DFT results

According to SevenNet-0 (machine-learned potential), BaMg2P2O8 (P-3) has a volume of the conventional unit cell of 205.1 Å³ and a number of formula units Z of 1.
At the r²SCAN+rVV10 level, Ru3Se5F2 (Cm) shows a volume of the conventional unit cell of 2693 Å³, a number of formula units Z of 16 and a volume per atom of 16.83 Å³.
At the r²SCAN level, YScGa2N4 (P4mm) shows a unit cell volume of 92.60 Å³ and a number of atoms in the cell of 8.
According to r²SCAN+SOC, TaRh (P4/mmm) has a volume of the unit cell (Z = 1) of 31.21 Å³ and a volume per atom of 15.61 Å³.
According to BEEF-vdW, Sr3CaGa2 (P4/mmm) has a unit cell volume of 217.8 Å³, a number of formula units Z of 1 and a volume per atom of 36.30 Å³.
According to PBE+D3(BJ), SnZr2MoS8 (P3m1) has a volume of the conventional unit cell (Z = 1) of 247.4 Å³.
At the SevenNet-0 (machine-learned potential) level, IrCo5 (Amm2) shows a unit-cell volume of 137.3 Å³, a number of formula units Z of 2 and a volume per atom of 11.44 Å³.
At the PET-MAD-S 1.6 (machine-learned potential) level, Ta2NbN3 (P63/mmc) shows a cell volume (12 atoms) of 129.4 Å³ and a volume per atom of 10.78 Å³.
At the GGA-PBEsol level, PdPt4Ag4 (I4/mmm) shows a conventional cell volume (Z = 2) of 279.6 Å³.
According to HSE, GaAl2As3 (Cmc21) has a unit cell volume of 550.6 Å³ and a number of formula units Z of 4.
At the r²SCAN level, GdIn3 (Pm-3m) shows a cell volume V (4 atoms) of 99.36 Å³ and a volume per atom of 24.84 Å³.
At the r²SCAN+D4 level, HoPt2 (Fd-3m) shows a unit cell volume (Z = 8) of 438.0 Å³.
According to r²SCAN, NaZnP (P4/nmm) has a unit cell volume (6 atoms) of 111.5 Å³ and a volume per atom of 18.58 Å³.
According to r²SCAN, Cs2U4Nb4O23 (Cm) has a unit cell volume of 1142 Å³ and a number of atoms in the cell of 66.
According to GGA-PBEsol, YScAlN3 (Imm2) has a volume of the unit cell of 137.3 Å³ and a number of atoms in the cell of 12.
According to r²SCAN, Ba2NiPtO6 (P3m1) (remark: doubtful) has a cell volume (Z = 1) of 143.2 Å³.
At the HSE level, CaNaAuGeS4 (C2) shows a unit cell volume of 381.6 Å³ and a number of formula units Z of 2.
At the r²SCAN level, SrCa2O3 (I4/mmm) shows a cell volume V (Z = 2) of 180.0 Å³.
According to GGA-PBEsol, MgCuSTe (P4/mmm) has a conventional cell volume of 77.41 Å³ and a number of formula units Z of 1.
At the SevenNet-l3i5 (machine-learned potential) level, ZnPbF6 (R-3) shows a volume of the unit cell (hexagonal axes, 24 atoms) of 365.6 Å³ and a volume per atom of 15.23 Å³.
At the r²SCAN level, RbGaO2 (Cmce) shows a volume of the unit cell (32 atoms) of 559.0 Å³.
At the PET-OMAD-S (machine-learned potential) level, CaBe2N2 (I4/mcm) shows a cell volume V of 205.7 Å³ and a number of atoms in the cell of 20.
At the r²SCAN level, BaPtGe2 (R-3m) shows a volume of the conventional unit cell (hexagonal axes) of 283.6 Å³, a number of atoms in the cell of 12 and a volume per atom of 23.64 Å³.
According to r²SCAN, Rb5Tl2In2I9 (Immm) has a unit cell volume of 1703 Å³, a number of atoms in the cell of 36 and a volume per atom of 47.31 Å³.